Calculated properties

lead lanthanum oxide (PbLa₃O₆) (space group C2/c, no. 15) / hybrid DFT (HSE06) / unit cell volume: 1430 Å³ / number of atoms in the cell: 80
cobalt nickel silver antimonide (CoNiAgSb₄) (space group C2/m, no. 12) / MACE-MPA-0 (machine-learned potential) / unit cell volume: 590.7 Å³ / number of formula units Z: 4
RbClF (space group I4/mmm) / DFT (r2SCAN) / unit cell volume (Z = 4): 296.6 Å³
Cs-Sr-Bi compound CsSrBi (space group P4/nmm, no. 129) / hybrid DFT (HSE06) / unit cell volume: 304.3 Å³ / number of atoms in the cell: 6 / volume per atom: 50.71 Å³
Rb-K-Au-Bi compound RbKAuBi (space group P2₁/m, no. 11) / PET-OMAD-S (machine-learned potential) / unit cell volume (Z = 2): 288.5 Å³
Ti-Pd-Cu-Ga compound Ti₂PdCuGa₂ (space group P6̄m2, no. 187) / DFT (r2SCAN) / unit cell volume (Z = 1): 89.58 Å³
Ti4In2CN (space group P-3m1) / PET-OMat-S (machine-learned potential) / unit cell volume: 119.4 Å³ / number of atoms in the cell: 8
tungsten niobium carbide (WNbC₂) (space group Pmm2, no. 25) / DFT (PBEsol) / unit cell volume (4 atoms): 43.14 Å³
hafnium molybdenum titanium silicide (HfMoTi₂Si₄) (space group Pm, no. 6) / DFT (r2SCAN) / unit cell volume: 120.4 Å³ / number of atoms in the cell: 8
calcium molybdenum sulfide (CaMo₆S₈) (space group P1̄, no. 2) / DFT (r2SCAN) / unit cell volume: 281.8 Å³ / number of atoms in the cell: 15
L12 Pt₃Zn (space group Pm3̄m, no. 221) / PET-OMAD-S (machine-learned potential) / unit cell volume: 58.08 Å³ / number of atoms in the cell: 4
copper titanium telluride (Cu₄TiTe₄) (space group I4̄2m, no. 121) / DFT (r2SCAN) / unit cell volume: 427.9 Å³ / number of atoms in the cell: 18
KCu2TaSe4 (space group Ama2) / DFT (r2SCAN) / unit cell volume: 840.3 Å³ / number of atoms in the cell: 32
Ni(BF₄)F (space group P4/n, no. 85) / r2SCAN+U / unit cell volume: 151.8 Å³ / number of atoms in the cell: 14
magnesium zinc telluride (MgZn₃Te₄) (space group Cm, no. 8) / PBE+D3 / unit cell volume (16 atoms): 480.5 Å³ / volume per atom: 30.03 Å³
indium lead iodide (InPbI₃) (space group Cmcm, no. 63) / DFT (r2SCAN) / unit cell volume: 836.6 Å³ / number of formula units Z: 4
La₄H₈BrCl₃ (space group Pm, no. 6) / rev-vdW-DF2 / unit cell volume (16 atoms): 280.4 Å³
AlB3N3As (space group Pmm2) / r2SCAN+D3(BJ) / unit cell volume: 95.35 Å³ / number of atoms in the cell: 8 / volume per atom: 11.92 Å³
tetragonal LiMnO₂ (space group I4₁/amd, no. 141) / hybrid DFT (HSE06) / unit cell volume (32 atoms): 294.4 Å³ / volume per atom: 9.200 Å³
strontium oxide (SrO) (space group P6₃/mmc, no. 194) / DFT (LDA) / unit cell volume (4 atoms): 64.36 Å³
Li-Sc-Pt-Sn compound LiScPtSn (space group F4̄3m, no. 216) / r2SCAN+rVV10 / unit cell volume (16 atoms): 269.8 Å³ / volume per atom: 16.86 Å³
hafnium niobium vanadium nitride (HfNb₂VN₄) (space group P3m1, no. 156) / DFT (r2SCAN) / unit cell volume (8 atoms): 83.00 Å³
Ti-Nb-Rh-In compound TiNbRh₆In₄ (space group Cmmm, no. 65) / PET-MAD-S 1.6 (machine-learned potential) (remark: doubtful: it relaxed to a cell whose proportions differ from the given one's by over 8%) / unit cell volume (24 atoms): 390.2 Å³
Pd-Cu-Zn-Al compound PdCuZnAl (space group F4̄3m, no. 216) / DFT (r2SCAN) / unit cell volume (16 atoms): 215.1 Å³
indium aluminum telluride (In₂AlTe₄) (space group I4̄2m, no. 121) / DFT (r2SCAN) (remark: doubtful: it relaxed to a cell whose proportions differ from the given one's by over 8%) / unit cell volume (14 atoms): 514.8 Å³
In5BN5P (space group Cm) / DFT (PBEsol) / unit cell volume: 362.4 Å³ / number of formula units Z: 2
double perovskite LiBa₂O₆I / DFT (PBEsol) / unit cell volume: 539.4 Å³ / number of formula units Z: 4 / volume per atom: 13.48 Å³
Cs₃Bi₂I₆Cl₃ (space group P3̄m1, no. 164) / AM05 / unit cell volume (Z = 1): 617.0 Å³
SrCa3O12 (space group C2) / hybrid DFT (HSE06) / unit cell volume: 410.7 Å³ / number of atoms in the cell: 32
C₁₀H₄P₂S₂ (space group P2₁/c, no. 14) / r2SCAN+D3(BJ) / unit cell volume: 420.0 Å³ / number of formula units Z: 2
nickel manganese oxide (Ni₄MnO₅) (space group C2/m, no. 12) / r2SCAN+U / unit cell volume: 189.4 Å³ / number of formula units Z: 2
In2Ga2SeTe3 (space group Fmm2) / PET-OMat-S (machine-learned potential) / unit cell volume (32 atoms): 972.0 Å³